| crystal | space group | method | result |
|---|---|---|---|
| GaAlSe₂ | R3m | r2SCAN+rVV10 | conventional cell volume (hexagonal axes) 295.9 Å³; number of formula units Z 3 |
| LaPd₂Sn₂ | C2/m | PET-OMat-S (machine-learned potential) | conventional cell volume (10 atoms) 236.3 Å³; volume per atom 23.63 Å³ |